We ran PBE+D3(BJ) on monoclinic Mo2Se8TiW in Pm, no. 6 and found that its unit cell volume (Z = 1) is 244.2 Å³.
When orthorhombic AlMoP in Fdd2, no. 43 is calculated with r2SCAN meta-GGA, the volume of the unit cell (24 atoms) is 328.8 Å³.
When chalcopyrite AgAlSe2 in I-42d, no. 122 is calculated with optB86b-vdW, the cell volume (16 atoms) is 394.7 Å³ and the volume per atom is 24.67 Å³.
When rhombohedral SbSiSr in R3, no. 146 is calculated with AM05, the conventional cell volume (hexagonal axes) is 1055 Å³ and the number of formula units Z is 12.
We ran DFT (PBEsol) on CaTi2O4 in Cmcm and found that its cell volume V (Z = 4) is 293.7 Å³ and its volume per atom is 10.49 Å³.
When rhombohedral GaSbSe2Te in R3m, no. 160 is calculated with PBE+D3(BJ), the unit cell volume (hexagonal axes) is 380.7 Å³ and the number of atoms in the cell is 15.
When monoclinic NbS6SnZr in Cm, no. 8 is calculated with r²SCAN+D3(BJ), the unit cell volume is 393.1 Å³, the number of atoms in the cell is 18 and the volume per atom is 21.84 Å³.
When cubic MoW3 in Fm-3m, no. 225 is calculated with r²SCAN+rVV10, the volume of the unit cell is 251.7 Å³ and the number of formula units Z is 4.
When tetragonal PbSr3Te4 in P4/mmm, no. 123 is calculated with DFT (PBEsol), the unit cell volume (Z = 1) is 283.6 Å³.
When NaCl-type CaTe is calculated with r2SCAN meta-GGA, the conventional cell volume is 260.8 Å³ and the number of atoms in the cell is 8.
We ran r2SCAN meta-GGA on Sc3HfZr4 in Pmn21 and found that its unit cell volume (16 atoms) is 378.1 Å³.
We ran r2SCAN meta-GGA on tetragonal Cu2Ge4NbV in P4mm, no. 99 and found that its volume of the unit cell is 116.3 Å³, its number of atoms in the cell is 8 and its volume per atom is 14.54 Å³.
When cubic Ag6Br8Cd in Fm-3m, no. 225 is calculated with r²SCAN+rVV10, the volume of the conventional unit cell is 1499 Å³ and the number of atoms in the cell is 60.
When cubic AcO3Ti in Pm-3m, no. 221 is calculated with r2SCAN meta-GGA, the cell volume (Z = 1) is 63.80 Å³ and the volume per atom is 12.76 Å³.
When rhombohedral Cu4MnSn in R3m, no. 160 is calculated with PET-OMat-S (machine-learned potential), the unit cell volume (hexagonal axes, 18 atoms) is 256.6 Å³.
We ran PET-OMat-S+D3(BJ) (machine-learned potential) on orthorhombic AgK2S4V in Fddd, no. 70 and found that its volume of the unit cell (Z = 8) is 1595 Å³.